Calculated properties

[rev-vdW-DF2] Ge2Se3 in R-3m: unit cell volume (hexagonal axes, 15 atoms) = 334.6 Å³